Calculated properties

Formula  Symmetry  Functional  d ln M/d ln V  Modulus of hydrostatic compression [GPa]
tetragonal Ga2 Mn1 Pd9  #123  r2SCAN meta-GGA  0.36  171
tetragonal Pd1 Ti1  #123  r2SCAN meta-GGA  1.05  164
Ni3Pt  P4/mmm  r2SCAN meta-GGA  1.08  221
tetragonal Cu1 Sn1 V2  #123  r2SCAN meta-GGA  1.78  119
hexagonal Al1 Co4 Y1  #187  r2SCAN meta-GGA  0.88  135
tetragonal Cr1 O6 Rh1 Ti1  #102  r²SCAN+U  1.41  238
tetragonal Sb1 Ta1 Ti2  #123  r2SCAN meta-GGA  7.23  143
tetragonal Cu2 Sn1 Ti1  #123  r2SCAN meta-GGA  2.79  123
orthorhombic In1 N1 Ti4  #63  r2SCAN meta-GGA  5.63  129
hexagonal Laves phase VBe₂  -  r2SCAN meta-GGA  3.97  155
triclinic Mg2 Y13  #2  r2SCAN meta-GGA  1.07  39.8
La4AgIn  P21/m  r2SCAN meta-GGA  4.42  39.7
cubic C1 In1 Yb3  #221  r2SCAN meta-GGA  -0.88  60.8
tetragonal Co1 Ge1 Ni1 Ti1  #119  r2SCAN meta-GGA  1.89  185
tetragonal Ca1 Co1 Ge2 Ru1  #119  r2SCAN meta-GGA  11.2  103
monoclinic Bi1 Ca2 Ir1 O6  #14  r2SCAN meta-GGA  1.02  134